Eu2STe (P4/mmm) | r2SCAN (remark: another spin order may be lower) | total spin moment 13.99 μB/formula unit
PaScRu2 (Fm-3m) | r2SCAN | total spin moment 0.00 μB/formula unit
Zr7Rh3 (P6_3mc) | r2SCAN | total spin moment 0.00 μB/formula unit
Ba2Zn3Bi4 (P4mm) | r2SCAN+rVV10 | total spin moment 0.00 μB/formula unit
cattierite (CoS2) | PBEsol | total spin moment 0.89 μB/formula unit
HgCdO2 (R-3m) | r2SCAN | total spin moment 0.00 μB/formula unit
Co8H (P-3m1) | r2SCAN | total spin moment 13.96 μB/formula unit
La6MgSn (P4/mmm) | r2SCAN | total spin moment 0.6 μB/formula unit
TlAgHgTeSe (Pnma) | PBEsol | total spin moment 0.00 μB/formula unit
ZnAl2S4 (I-42m) | r2SCAN | total spin moment 0.00 μB/formula unit
Ca8Ge7AsO24 (P-1) | PBEsol | total spin moment 0.00 μB/formula unit
NdHfAl2 (P63/mmc) | r2SCAN (remark: 4f moments left out; the magnetic order is undecided) | total spin moment 0.33 μB/formula unit
Ag2Ir2O5 (Pmm2) | r2SCAN | total spin moment 0.00 μB/formula unit
Mo2O3 (R-3c) | r2SCANh | total spin moment 0.00 μB/formula unit
CsFeF3 (I4/mcm) | r2SCAN+U | total spin moment 0.00 μB/formula unit
HfMnNiZn2Ge4 (P4/nmm) | r2SCAN | total spin moment 0.00 μB/formula unit
Sn2FeTaO6 (Fm-3m) | WC (remark: not the ground state) | total spin moment 4.87 μB/formula unit
GeMoAsTe2 (P-3m1) | rev-vdW-DF2 | total spin moment 0.00 μB/formula unit
monoclinic Cr5Te8 (C2/m) | AM05 | total spin moment 14.28 μB/formula unit
Ba15LaAcSn15O48 (P1) | B3LYP | total spin moment 0.00 μB/formula unit
CoHfS3 (P4/mmm) | r2SCAN+rVV10 | total spin moment 0.00 μB/formula unit
InSn2As (R3m) | r2SCAN+rVV10 | total spin moment 0.00 μB/formula unit
Ba3Ga3N5 (C2/c) | r2SCAN+rVV10 | total spin moment 0.00 μB/formula unit
Sr7In3O2 (Cmmm) | r2SCAN (remark: the magnetic order is undecided) | total spin moment 0.29 μB/formula unit
Tl2Mn2CrS6 (C2/m) | r2SCAN | total spin moment 10.00 μB/formula unit
MgTiGa2 (P4/mmm) | r2SCAN | total spin moment 0.00 μB/formula unit
RbCrP2Se3S4 (C2) | r2SCAN+rVV10 | total spin moment 0.00 μB/formula unit
Mn2NF3 (F-43m) | r2SCAN+U+rVV10 | total spin moment 8.00 μB/formula unit
Fe3Al (Fm-3m) | r2SCAN | total spin moment 7.43 μB/formula unit
CaTiO3 (R-3c) | B3LYP | total spin moment 0.00 μB/formula unit
Na3Ba2V2Se8 (P1) | r2SCAN | total spin moment 1.00 μB/formula unit
Fe2AsO5 (Imma) | PBE | total spin moment 0.00 μB/formula unit